First-principles data

Calculations on Cu3CsO2 in P-3m1 (temperature: 300) with Boltzmann equation in the hybrid HSE06 (remark: relaxed again to a volume 8% larger than its try's) yield a mode-averaged relative phonon linewidth ⟨Γ/ω⟩ (HSE06 + BTE, 300 K) of 10.84 %.